First-principles data

r2SCAN meta-GGA predicts that PrP3O9·3H2O (space group P-6, no. 174) has a square of the largest thickness-shear coupling factor k of 2.3 %, a largest effective transverse piezoelectric coefficient of a clamped film of 0.22 C m⁻² and a largest piezoelectric energy harvesting (PEH) figure of merit of 0.86 GPa.
r²SCAN+rVV10 and r²SCAN gives Te2Se (space group R3m, no. 160) a square of the largest thickness-shear coupling factor k of 3.2 %, a largest effective transverse piezoelectric coefficient of a clamped film of 1.31 C m⁻² and a largest piezoelectric energy harvesting (PEH) figure of merit of 1.5 GPa.